First-principles data

Within DFT (r2SCAN), trigonal AlSnSbO6 (P-31c) is found to have a highest phonon frequency of 785 cm-1, a highest longitudinal phonon frequency at gamma of 785 cm-1, a mean phonon frequency of 433 cm-1, a Debye temperature of the mean phonon frequency of 830 K, a widest phonon gap of 18 cm-1 and a zero point energy of 80.5 meV/atom.
Cd4TeSe3 (Pmm2) was studied in r²SCAN+rVV10, where its isochoric specific heat at 298 K equals 0.237 J/(g K).
monoclinic Y2Au3Si2 (C2/m) was studied in DFT (r2SCAN), where its elastic constant (C46) equals 8.0 GPa.
monoclinic Rb5Pu2F12 (C2/m) was studied in r²SCAN+U, where its magnetisation equals 0.28 T and its spin polarisation at Fermi level equals 100 %.
monoclinic LaYIrGe2 (C2/m) was studied in DFT (r2SCAN), where its nearest neighbours (Ir–Ge) equals 2.48 Å, its nearest neighbours (Y–Ir) equals 2.92 Å and its nearest neighbours (La–Ge) equals 3.13 Å.
Within hybrid DFT (HSE06), a beryllium–silicon defect pair (BeAl–SiAl) in aluminum arsenide is found to have a net spin moment (charge 0) of 0 μB.
tetragonal SrTb2Fe2O7 (P42/mnm) was studied in r²SCAN+U, where its mean Bader basin volume (Sr) equals 16.0 Å³, its mean Bader basin volume (Tb) equals 13.8 Å³, its mean Bader basin volume (Fe) equals 7.3 Å³ and its mean Bader basin volume (O) equals 12.8 Å³.
A chlorine vacancy (VCl) in monoclinic C14H14Cl2N4Zn (P21) (Wyckoff site 2a, x = 0.08, y = 0.18, z = 0.37) was studied in hybrid DFT (HSE06), where its transition level above valence band (+1/0) equals 3.48 eV, its transition level below conduction band (+1/0) equals 1.80 eV, its transition level above valence band (0/-1) equals 4.31 eV and its transition level below conduction band (0/-1) equals 0.97 eV.
A two-dimensional (2D) nanosheet of CuC4N2H4Cl2 was studied in r²SCAN+rVV10, where its largest spin moment on one atom equals 0.612 μB.
Within rev-vdW-DF2, orthorhombic cesium tetrachloromercurate (Pnma) is found to have a bulk modulus of 12 GPa.
cubic Sr6Bi2ON (Fm-3m) was studied in r²SCAN+rVV10, where its field gradient Vzz (Sr) equals -13.8 ×10²¹ V/m², its field gradient's asymmetry (Sr) equals 0.00, its quadrupole coupling size (Sr) equals 102 MHz, its highest NQR line (Sr) equals 16.9 MHz, its field gradient Vzz (Bi) equals 0.00 ×10²¹ V/m² and its field gradient Vzz (O) equals 0.00 ×10²¹ V/m².
Within DFT (r2SCAN), Pb2ZnNpO8 (Cmmm) is found to have a sizes of spin moments (with spin-orbit coupling, Np) of 0.94 μB.
A rhodium vacancy (VRh) in cubic ZnRh2Se4 (Fd-3m) was studied in hybrid DFT (HSE06), where its transition level above valence band (-1/-2) equals 0.93 eV, its transition level below conduction band (-1/-2) equals 0.40 eV, its transition level above valence band (-2/-3) equals 1.24 eV and its transition level below conduction band (-2/-3) equals 0.09 eV.
Within DFT (r2SCAN), Cs2RbSmF6 (P21/c) (remark: 4f levels left out) is found to have a computed least direct gap of 7.17 eV.
Within r²SCAN+rVV10, monoclinic Sn3(SO4)2(SeO4)4 (P21/c) is found to have a density of 4.28 g/cm³, an energy above competing phases of 43 meV/atom and a cohesive energy of 4.01 eV/atom.
In experiments on LiClO4 (Pnma), the formation enthalpy is -368.6 kJ/mol, or -0.6367 eV/atom. orthorhombic lithium perchlorate (Pnma) was studied in SCAN, where its energy of formation equals -0.7 eV per atom.